First-principles data

orthorhombic tantalum vanadium tungsten oxide TaV2WO8 (Cmm2, #35); RPBE (remark: not the ground state); net moment per formula unit: 2.97 μB
K2LiWSb3O12 (P312); DFT-r2SCAN; total magnetic moment: 0.00 μB per formula unit
orthorhombic strontium aluminum oxide Sr2Al2O5 (Ima2, #46); DFT-r2SCAN; magnetic moment per formula unit: 0.00 μB
WO3 (P3); HSEsol; total magnetic moment: 0.00 μB per formula unit